First-principles data

## GaSe2 (space group Pm, No. 6)
r²SCAN+rVV10 results
energy above the hull (EAH): 105 meV atom⁻¹
cohesive energy E_c: 3.29 eV per atom
ρ: 5.02 g/cc

## monoclinic terbium oxide hydroxide, electrons as charge carriers
r²SCAN + SOC results
peak relaxation-time-normalized power factor at 300 K: 3.2 ×10¹⁰ W/(m K² s)
peak relaxation-time-normalized power factor at 600 K: 12 ×10¹⁰ W/(m K² s)
peak relaxation-time-normalized power factor at 900 K: 26 ×10¹⁰ W/(m K² s)

## Sr2OBr2 (space group Ibam, No. 72)
r²SCAN+D3(BJ) results
direction-averaged optical dielectric constant: 3.196
directionally averaged long-wavelength refractive index: 1.788

## ZnZr2C (space group Cmcm, No. 63)
r2SCAN meta-GGA results
modulus of rigidity: 64.6 GPa
modulus of elasticity in tension: 167 GPa
lateral contraction ratio ν: 0.29
ρ: 6.60 g/cc
incompressibility K: 132 GPa
universal elastic anisotropy index: 3.3

## TaMg2N3 (space group Cmc21, No. 36)
r2SCAN meta-GGA results
phonon free energy at 50 K: 76 meV atom⁻¹
phonon free energy at 100 K: 75 meV atom⁻¹
phonon free energy at 200 K: 68 meV atom⁻¹
phonon free energy at 298 K: 54 meV atom⁻¹
phonon free energy at 600 K: -22 meV atom⁻¹
phonon free energy at 1000 K: -177 meV atom⁻¹

## NiSe2O5 (nickel(II) diselenite) (space group C2/c, No. 15)
r²SCAN+U results
n-type DOS effective mass: 8.6 m0
N_c at 300 K: 6.3e+20 per cm³
splitting between the lowest CB and the next like-spin CB: 0.00 eV
hole effective mass: 2.8 m0
density of states effective mass of holes: 4.4 m0
N_v at 300 K: 2.3e+20 per cm³

## MoZr6Te2 (space group P-62m, No. 189)
r2SCAN meta-GGA results
remark: metallic, and in good metals electrons carry most of the heat
bulk/shear modulus ratio: 2.19
longitudinal acoustic velocity: 4.91 km/s
transverse acoustic velocity: 2.62 km/s
average speed of sound: 2.92 km/s
θ_Debye: 311 K
lower limit of lattice thermal conductivity: 0.72 W/(m·K)

## AlGa4Zn3La2 (space group P-4m2, No. 115)
r2SCAN meta-GGA results
unscreened free-electron (Drude) plasma energy: 3.99 eV
smallest eigenvalue of the unscreened plasma frequency tensor: 2.56 eV
lowest plasmon excitation energy: 13.45 eV
solar energy absorption of an opaque layer: 40 %
visible light transmission (VLT) through a 10 nm film: 17 %
spectral width of the indefinite-permittivity range: 0.00 eV